First-principles data

crystal	symmetry	system	method	remark	substitution energy [eV]
ZnSe2O5	Pbcn, no. 60	Cl_O center (site 1 of 3), 1-in-20 replacement	PBE+D3(BJ)	doubtful: it includes the strain energy of another functional's geometry	2.7
In2GaAlAs2P2	P1	Sn substituting for In (site 1 of 4), 1 in 8	DFT (PBE)	doubtful: it includes the strain energy of another functional's geometry	0.9